formula, space group, functional, remark, calculated reach of empty surface states into the gap [eV], calculated reach of filled surface states into the gap [eV], calculated part of the gap that surface states fill [eV]
AlGaZnO4, Imma, a search for surface states (r²SCAN), may differ on a face or cut of like energy, 0.32, 0.51, 0.83